Computed values

Calculations on Ag₆SeF₅ (C2/m, no. 12) with r2SCAN meta-GGA yield a CIE L* of 47, a CIELAB a* (+ red, − green) of -1, a CIE b* of 2 and a metric chroma C*ab of 2.

With r2SCAN meta-GGA, we obtain for the NiAs-type CrSe(10-10) surface (Se-terminated, with 2 Cr beneath) a shift of the outer Se atoms toward the vacuum, relative to the slab midplane of -0.01 Å.

With DFT (PBEsol), we obtain for Sr₃Lu₂O₅Te (P4/mmm, no. 123) a bulk modulus B0 of 83 GPa.

With r2SCAN meta-GGA, we obtain for scandium aluminum boride (ScAlB₃) (Cmcm, no. 63) a D(EF) of 0.21 per eV per atom.

Calculations on Al on Mg's site in CuMgVO4 (Cmcm) with DD-RSH-CAM (remark: further charges may be stable) yield a (+1/0) donor level above the valence band of 1.67 eV and a donor ionization energy (+1/0) of 2.41 eV.

With r2SCAN+U+rVV10, we obtain for RbPbVBr6 (C2) a θCW of 7.9 K.

With r2SCAN+rVV10, we obtain for YVO₄(110) with a ZnO(10-10) overlayer a W_sep of 1.04 J/m², a closest atomic contact across the interface of 2.06 Å and an interface dipole (ID) of -0.61 eV.

With HSE06 + SOC, we obtain for sodium magnesium antimonide (NaMgSb) (P4/nmm, no. 129) a σ/τ (undoped, 900 K) of 0.0019 ×10¹⁸ per Ω m s.

Calculations on Ca₅(BO₃)₃F (Cm, no. 8) with r2SCAN meta-GGA (remark: signs depend on the cell's orientation) yield a linear electro-optic coefficient r62 of -0.42 pm/V, a linear electro-optic coefficient r21 of -0.29 pm/V, a linear electro-optic coefficient r23 of -0.22 pm/V and a linear electro-optic coefficient r53 of -0.10 pm/V.

With r2SCAN meta-GGA, we obtain for NbCr₂Ni₉ intermetallic (P4/mmm, no. 123) an avg. Bader charge (Nb) of 1.28 e, an avg. Bader charge (Cr) of 0.83 e and an avg. Bader charge (Ni) of -0.33 e.

With rVV10, we obtain for I₄BrCl (C2, no. 5) a mean separation ⟨d⟩ between bromine and its 2 closest neighbors of 2.778 Å and a mean separation ⟨d⟩ between chlorine and its 2 closest neighbors of 2.683 Å.

Calculations on IrCu5Al6 (Immm) with r2SCAN meta-GGA yield a DOS(EF) (with SOC) of 0.18 per eV per atom and an E_coh with spin-orbit coupling of 4.31 eV per atom.

Calculations on AlPSe₂S₂ (P222, no. 16) with r2SCAN+rVV10 yield a volumetric mass density of 2.86 g cm⁻³.

With r2SCAN+rVV10, we obtain for C₂₂H₂₆Cl₂N₆Pd (P-1, no. 2) an a-axis hole effective mass of 6.5 mₑ.

Calculations on magnesium titanium nitride (MgTiN₂) (I-42d, no. 122) with MS1 yield an average volume per atom of 12.5 Å³/atom.

With r2SCAN0, we obtain for Ca₇GeTe₈F₄₈ (R3m, no. 160) a ΔEf of -2.84 eV per atom.

Calculations on zinc oxide (ZnO) (Pnma, no. 62) with HSE06 hybrid DFT yield a computed lowest direct bandgap of 2.61 eV. In the lab, ZnO (wurtzite, P63mc) shows a band gap of 3.37 eV (bulk).

Calculations on C49 HfSi₂ (Cmcm, no. 63) (pressurized to 4 GPa) with HSE06 hybrid DFT yield a mean density of states in a window of roughly ±0.2 eV centred on EF of 0.223 states/eV per atom.

With r2SCAN+rVV10, we obtain for IrSF (R3m, no. 160) an E_hull of 31 meV per atom, a cohesive energy of 4.82 eV per atom, a volumetric mass density of 8.55 g cm⁻³ and a formation enthalpy with spin-orbit coupling of -0.956 eV per atom.

Calculations on LaCu₂Ga₃ intermetallic (P6/mmm, no. 191) (ε_biax = -1.6% in the (10-10) plane) with DFT (PBEsol) yield an average volume per atom of 16.6 Å³/atom.

With HSE06 + SOC, we obtain for n-type carriers in lithium lanthanum silicide (Li₂La₂Si₃) (Cmcm, no. 63) a thermopower at 600 K for a doping level of 1e+18 cm⁻³ of -14 μV K⁻¹, a thermopower at 600 K for a doping level of 1e+19 cm⁻³ of -15 μV K⁻¹, a thermopower at 600 K for a doping level of 1e+20 cm⁻³ of -23 μV K⁻¹ and a thermopower at 600 K for a doping level of 1e+21 cm⁻³ of -42 μV K⁻¹.

With r2SCAN meta-GGA, we obtain for strontium copper silicide (SrCu₃Si₂) (C2/m, no. 12) a mean E_vac for a set of vacancies of 1.32 eV.

With r2SCAN+rVV10, we obtain for nitrogen on the carbon site in titanium tantalum carbide (Ti₃TaC) (C2/m, no. 12) (1 out of 6) a mean density of states in a window of roughly ±0.4 eV centred on EF of 0.863 states/eV per atom.

With r2SCAN meta-GGA, we obtain for SrMgAg (Pnma) a spectral extent of optical hyperbolicity of 0.00 eV and an average interband dielectric loss factor ε″ over the 800–2500 nm band of 40.

Calculations on rubidium platinum neptunium sulfide (RbPtNpS₃) (Cmcm, no. 63) with r2SCAN+rVV10 yield a plasma energy ħω_p of 1.45 eV, a Fermi velocity vF (rms) of 2.74 ×10⁵ m/s, a ρ0λ product of 68.3 ×10⁻¹⁶ Ω m², a min. plasma freq. of 0.04 eV, a largest principal plasma frequency of 2.37 eV and a ρλ product along the best axis of 25.9 ×10⁻¹⁶ Ω m².

With r2SCAN+rVV10, we obtain for Ba(H2Se)(SeH)2 (Pmc21) an in-plane electron effective mass of 0.88 mₑ, a m*_DOS (electrons) of 0.85 mₑ, a conduction band effective density of states Nc at 300 K of 2e+19 cm⁻³, an E_CB2 − E_CB1 of 0.25 eV, an effective hole mass of 2.6 mₑ and a hole eff. mass (in-plane) of 2.1 mₑ.

With r2SCAN+rVV10, we obtain for InGaP₂(100) [zincblende (110)] with a MgO(100) overlayer a W_sep of 0.424 J/m², a closest atomic contact across the interface of 2.31 Å and an interface dipole (ID) of -1.13 eV.

With PET-OMat-S (machine-learned potential), we obtain for Na2InGaH4 (Amm2) (+2.4% uniaxial strain along [001], other dimensions held) a strain energy per atom of 1.141 meV per atom and a uniaxial tensile stress (negative in compression) of 0.842 GPa.

Calculations on Ag₂Au intermetallic (Cmcm, no. 63) with r2SCAN meta-GGA yield a free-carrier plasma energy without interband screening of 8.02 eV, a smallest eigenvalue of the unscreened plasma frequency tensor of 7.93 eV, a plasmonic quality factor −ε1/ε2 at 633 nm of 4.0, an opaque-surface solar absorptance α_sol of 15 %, a luminous transmittance of a 10 nm thick film of 54 % and a spectral extent of optical hyperbolicity of 0.00 eV.

With r2SCAN meta-GGA, we obtain for Ba₂SrCaPt intermetallic (P4/mmm, no. 123) a ρλ product along the least favorable axis of 32.7 ×10⁻¹⁶ Ω m².

Calculations on TiTa2Sb (Ama2) with DFT (PBEsol) yield a lowest zone-center optical phonon frequency (negative if imaginary) of 74.31 cm-1.

With HSE06 hybrid DFT, we obtain for TlSc(SO₄)₂ (P-3m1, no. 164) a computed lowest direct bandgap of 6.19 eV, a computed band gap with SOC of 6.12 eV and a computed SOC-corrected minimum direct gap of 6.14 eV.